1. wurtzite GeC (P63mc, #186): GFN1-xTB (tight binding) cell volume V 49.73 Å³, number of atoms in the cell 4
2. tetragonal NaAgO (I4/mmm, #139): GGA-PBEsol cell volume V 406.4 Å³, number of atoms in the cell 24
3. cubic In3AlBi4 (P-43m, #215): PET-OMat-S+D3(BJ) (machine-learned potential) cell volume V 295.3 Å³, number of formula units Z 1
4. NaCu2Se2 (C2/m): r2SCAN+rVV10 cell volume V (20 atoms) 415.6 Å³, volume per atom 20.78 Å³
5. tetragonal W4Si (I4/m, #87): r²SCAN cell volume V (Z = 2) 151.3 Å³
6. Al7GaN4P4 (P1): HSE cell volume V (16 atoms) 236.3 Å³
7. Fe3PtB2 (Fmm2): SevenNet-l3i5 (machine-learned potential) cell volume V 237.4 Å³, number of atoms in the cell 24
8. orthorhombic LaTaO4 (Cmc21, #36): SevenNet-0 (machine-learned potential) cell volume V 337.8 Å³, number of formula units Z 4, volume per atom 14.08 Å³